Computed values

Within r²SCAN, Ba2InTaO6 (Fm-3m) is found to have a largest principal value of the lattice thermal conductivity tensor at 300 K calculated with the r²SCAN functional of 6.65 W/(m·K).

Within band alignment (HSE06, as a correction to r2SCAN+rVV10), the (021) surface of SrV2O5 (Pmmn) (remark: about 0.4 eV less on a face of like energy) is found to have a lower of the HSE06 electron and hole injection barriers from GaAs of 0.48 eV.

Within r2SCAN+U, Cs2TlPu3O12 (C2/m) is found to have a magnetic moment of 0.28 μB/atom.

Within HSE, monoclinic CaCd₅Cl₁₂ (C2/m) is found to have a theoretical E_gap with SO coupling of 5.09 eV.

Within r²SCAN, YRu2SiC (Cmcm) is found to have a mean net atomic charge of Y from Bader analysis of 1.85 e, a mean net atomic charge of Ru from Bader analysis of -0.42 e, a mean net atomic charge of Si from Bader analysis of 0.19 e and a mean net atomic charge of C from Bader analysis of -1.19 e.

tetragonal Ca₂SnAs₂ (P4/mbm) was studied in r2SCAN+rVV10, where its theoretical energy band gap equals 0.00 eV.

monoclinic TiSnSe₄ (C2/m) was studied in r2SCAN+rVV10, where its unscreened Drude plasma frequency ħω_p equals 1.93 eV, its minimum unscreened plasma energy over polarizations equals 1.53 eV, its ħω of the lowest plasmon equals 18.25 eV, its opaque-surface solar absorptance α_sol equals 65 %, its visible transmittance T_vis at a film thickness of 10 nm equals 51 % and its hyperbolic window width equals 0.00 eV.

Within r²SCAN, Au2Al3Si5 (C2/c) is found to have a magnetic moment of 0.00 μB/atom.

Within optB88-vdW, the neutral Zr self-interstitial in tetragonal Zr₂NiAl₈ (P4/mmm) (supercell size: 44 atoms, reference: pure elements) (remark: doubtful: it includes the strain energy of another functional's geometry) is found to have a formation energy E_f of 0.37 eV.

Within r2SCAN+D4, stibnite Sb2S3 (Pnma) (+4.5% biaxial strain in the (001) plane, other dimensions held) is found to have an E_strain of 21.59 meV/atom and an average in-plane stress (tensile positive) of 2.765 GPa.

rhombohedral Tb₇RuI₁₂ (R-3) was studied in r2SCAN+rVV10, where its 5d-projected electron count per Tb site in the occupied bands equals 2.0, its 4d-projected electron count per Ru site in the occupied bands equals 7.2, its band center ε_4d − EF of occupied Ru states equals -2.39 eV, its 5p-projected electron count per I site in the occupied bands equals 5.3 and its band center ε_5p − EF of occupied I states equals -4.55 eV.

Within r2SCAN+rVV10, monoclinic Ba₂Bi₂S₅ (C2/m) is found to have a V/N of 29.9 Å³/atom.

monoclinic KCoHfSe₃ (P2₁/m) was studied in r²SCAN, where its formation energy equals -1.25 eV atom⁻¹.

Within r²SCAN, rhombohedral barium hexafluoroplatinate (R-3m) is found to have a Bader volume averaged over Ba sites of 22.9 Å^3, a Bader volume averaged over Pt sites of 12.4 Å^3 and a Bader volume averaged over F sites of 13.7 Å^3.

A Te monovacancy in rhombohedral Sb₂TeSe₂ (R3m) (growth conditions most conducive to defect formation) was studied in r2SCAN+rVV10 with HSE06 band edges (remark: further charges may be stable), where its E_form (EF at midgap) equals 1.25 eV.

Within r²SCAN, Sc3Cu2Al7 (R-3m) is found to have an unscreened Drude plasma frequency ħω_p of 3.72 eV, a minimum unscreened plasma energy over polarizations of 3.51 eV, a ħω of the lowest plasmon of 15.24 eV, an opaque-surface solar absorptance α_sol of 41 %, a visible transmittance T_vis at a film thickness of 10 nm of 17 % and a hyperbolic window width of 0.00 eV.